Simulation summary

Crystal  Symmetry  Theory  Remark  Result
La2Pd2GaAs  Imm2  SevenNet-0 (machine-learned potential)  -  unit cell volume 278.8 Å³; number of atoms in the cell 12
D022-ordered CrNi3  -  HSE06  doubtful  unit cell volume 94.78 Å³; number of atoms in the cell 8; volume per atom 11.85 Å³
Ca2TiMnBi4 intermetallic  #115  PET-OMat-S (machine-learned potential)  -  unit cell volume 222.9 Å³; number of atoms in the cell 8
CdHg2Zn2S5 (cadmium mercury zinc sulfide)  #20  r2SCAN  -  unit cell volume 926.9 Å³; number of atoms in the cell 40
La3CdAlS7 (lanthanum cadmium aluminum sulfide)  #173  r2SCAN  -  unit cell volume 565.2 Å³; number of atoms in the cell 24
Li2CaI4 (lithium calcium iodide)  #12  LC-ωPBE  -  unit cell volume 509.5 Å³; number of formula units Z 2
YHfPt4Zn2  P-6m2  BEEF-vdW  -  unit cell volume (Z = 1) 147.0 Å³
hambergite (BBe2HO4)  -  B3LYP  -  unit cell volume (Z = 8) 540.8 Å³; volume per atom 8.450 Å³
ClH4Rb5  #71  SOGGA  -  unit cell volume (20 atoms) 568.0 Å³
Ba4Se3Te  #221  PBE  -  unit cell volume (8 atoms) 310.6 Å³
ScNi2B4 (scandium nickel boride)  #71  r2SCAN  -  unit cell volume 122.9 Å³; number of formula units Z 2; volume per atom 8.780 Å³
Zr2Pt6B (zirconium platinum boride)  #225  vdW-DF3-opt1  -  unit cell volume 559.2 Å³; number of formula units Z 4